Compound; Space group; System; Theory; Remark; Result
Ti4GaC2S; P-6m2; -; PBEsol; -; bulk modulus B_0 167 GPa
hydroboracite (CaMgB6O8(OH)6·3H2O); -; -; r2SCAN; -; "effective mass of electrons at an angle of 13° to the normal of the ab plane 0.57 m0; electron mass transverse to that direction 0.61 m0"
glassy (BaO)0.329(Bi2O3)0.133(SiO2)0.538; -; -; r2SCAN+rVV10; a learned potential made the glass; "isochoric specific heat capacity from harmonic phonons at 100 K 0.181 J/(g K); isochoric specific heat capacity from harmonic phonons at 150 K 0.244 J/(g K); isochoric specific heat capacity from harmonic phonons at 200 K 0.292 J/(g K); isochoric specific heat capacity from harmonic phonons at 250 K 0.331 J/(g K); isochoric specific heat capacity from harmonic phonons at 300 K 0.361 J/(g K); isochoric specific heat capacity from harmonic phonons at 400 K 0.405 J/(g K)"
PbGdAuTe3; Cmcm, No. 63; -; r2SCAN+rVV10; -; enthalpy of formation -0.83 eV atom⁻¹
Sr3AlSb3; Cmce, No. 64; -; r2SCAN+rVV10; -; specific heat at constant volume at 298 K 0.256 J/(g K)
Hf2Co3Ga; R-3m, No. 166; -; MACE-MPA-0 (machine-learned potential); -; "Voigt–Reuss–Hill shear modulus 65.29 GPa; Young's modulus (Voigt–Reuss–Hill average) 174.4 GPa; elastic tensor component C11 288.4 GPa; elastic tensor component C12 112.4 GPa; elastic tensor component C13 137.6 GPa; elastic tensor component C33 239.3 GPa"
RbKS; Pnma, No. 62; T = 300 K; r2SCAN+rVV10; -; "phonon thermal conductivity along the a axis 0.90 W/(m K); κ_lat (b axis) 1.0 W/(m K); c-axis lattice thermal conductivity 1.1 W/(m K)"
GdCI; C2/m, No. 12; -; r2SCAN+rVV10; -; density of states at the Fermi energy 0.21 per eV per atom
Mn2Fe(PO4)3; C2/c, No. 15; T = 300 K; r2SCAN+U; -; wavenumber below which modes carry 90% of the heat in a polycrystal with 100 nm grains 369 cm^-1
LuMoO4Cl; P-1, No. 2; -; r2SCAN; -; "second-order elastic constant C44 31.1 GPa; second-order elastic constant C55 23.2 GPa; second-order elastic constant C66 46.2 GPa; second-order elastic constant C14 -3.7 GPa; second-order elastic constant C15 -9.1 GPa; second-order elastic constant C16 13.8 GPa"
NaLi3O4; P-1, No. 2; P-1-ordered, unlike-pair fraction 56%; PBEsol; doubtful: a label or description may not fit the structure that was computed; enthalpy of formation -1.35 eV atom⁻¹
wurtzite BeO; P63mc; +4.5% shear strain between [1-100] and [11-20]; r2SCAN; -; "strain energy per atom 7.283 meV/atom; shearing stress (τ) 7.569 GPa"
BaZnCl4; Pnna; -; r2SCAN+rVV10; -; "a-axis electron effective mass 0.45 m0; effective electron mass in the b direction 0.51 m0; electron effective mass m_e* along the c direction 0.59 m0"
RbFeF4; P4/mmm; -; r2SCAN+U; -; net magnetization 0.00 μ_B/atom
Rb2Ir3S6; C2/m, No. 12; -; r2SCAN; -; atomic volume 22.8 Å3/atom
V5B2P; I4/mcm; neutral P vacancy, 32-atom cell; PBEsol+DMFT; -; "maximum long-time d-shell magnetic moment in the paramagnetic phase 0.178 μB; largest equal-time local magnetic moment of any d shell 1.850 μB"
ZrRhSb; F-43m, No. 216; Sb vacancy, at the defect's most favorable μ limit; r2SCAN with HSE06 band edges; -; "E_form at the VBM (q = +3) 4.16 eV; E_form at the VBM (q = +2) 3.57 eV; E_form at the VBM (q = +1) 3.22 eV; E_form at the VBM (q = 0) 3.87 eV; E_form at the VBM (q = -1) 4.68 eV; E_form at the VBM (q = -2) 5.65 eV"
BaSr2MgSi2O8; P-3m1; Al on Si's site; r2SCAN with HSE06 band edges; -; "number of singly occupied orbitals in the 0 charge state 1; number of singly occupied orbitals in the -1 charge state 0.00"
ScZr2Te4; C2/m, No. 12; -; r2SCAN+rVV10; -; mean ε2 over 800–2500 nm (interband only, no Drude term) 13
Hf3ZrS8; R-3m, No. 166; hole carriers; r2SCAN with spin–orbit coupling; The undoped crystal's own electrons and holes change the coefficient by 10 μV/K or more up to 10¹⁸ per cm³ at 900 K, and the second set's often at heavier doping and lower temperature too. Those values hang on the gap, and on giving electrons and holes the same relaxation time. r2SCAN usually makes a gap too narrow. HSE06 gives these bands a gap of 1.69 eV; "thermoelectric power (TEP) at 900 K with doping of 1e+18 per cubic centimetre 671 μV K⁻¹; thermoelectric power (TEP) at 900 K with doping of 1e+19 per cubic centimetre 529 μV K⁻¹; thermoelectric power (TEP) at 900 K with doping of 1e+20 per cubic centimetre 332 μV K⁻¹; thermoelectric power (TEP) at 900 K with doping of 1e+21 per cubic centimetre 146 μV K⁻¹"
GdSnN; P4/nmm, No. 129; -; PBEsol; -; bulk modulus B_0 49 GPa
Co3Pd2; P-6m2, No. 187; Ir-on-Co substitution (site 2 of 4), Ir doping level: 16.7%; PBEsol+DMFT; -; "maximum long-time d-shell magnetic moment in the paramagnetic phase 1.234 μB; largest equal-time local magnetic moment of any d shell 1.764 μB"
Mn2Pd9Zn; P4/mmm, No. 123; -; r2SCAN; -; ρλ along the worst axis 17.7 ×10⁻¹⁶ Ω m²
Sc2ZrGa; P4/mmm, No. 123; -; r2SCAN; -; "Drude plasma energy ħΩ_p 3.52 eV; root-mean-square Fermi velocity 3.57 ×10⁵ m/s; λ × ρ_0 14.9 ×10⁻¹⁶ Ω m²; min. plasma freq. 3.45 eV; maximum plasma frequency 3.66 eV; resistivity × MFP along the best axis 14.0 ×10⁻¹⁶ Ω m²"
Hf2GaZn3; R-3m; -; PET-OMAD-S (machine-learned potential); -; lowest Γ-point phonon frequency excluding acoustic modes (imaginary reported as negative) 99.88 cm^-1
RhSn3; Cmce, No. 64; -; r2SCAN; -; "calculated density 8.71 g/cm³; formation energy with respect to competing phases 37 meV/atom; E_coh 4.07 eV atom⁻¹; total DOS at the Fermi energy 0.29 per eV per atom"
Hf2NbSn; P4/mmm, No. 123; -; r2SCAN; -; "absorption cross section per unit volume of a small sphere in water from 400 to 700 nm 12 μm²/μm³; absorption cross section per unit volume of a small sphere in water from 700 to 1350 nm 4.9 μm²/μm³"
C7H14ClNO2; P2_1/m, No. 11; -; r2SCAN+rVV10; -; "effective hole mass along a direction tilted 18° from the c axis 5.4 m0; hole effective mass at 18° from the normal to the bc plane 9.8 m0; m*_h,b 17 m0"
Co2Ni5; C2/c, No. 15; -; r2SCAN; -; atomic volume 10.6 Å3/atom
C16H8Cl2Cu2N4O2; P-1; -; HSE06 with spin–orbit coupling; The electrons are so heavy that they may hop rather than move in bands, which the calculation assumes; "n_i at 600 K 3.8e+17 cm^-3; n_i at 900 K 7.8e+18 cm^-3"
MgFe2Mo2O8Cl2; C2/m; -; r2SCAN+U; -; "formation energy relative to the convex hull 17 meV/atom; calculated density 3.48 g/cm³"
EuNbO4; C2/c; Hf substituting for Eu, 1 in 4; PBEsol; -; "density of electronic states g(E) within roughly 0.4 eV on either side of the Fermi level 0.871 states/eV per atom; spin polarisation in the vicinity of the Fermi level 100 %; net spin magnetic moment per cell 19 μB; maximum site-projected spin moment 6.248 μB"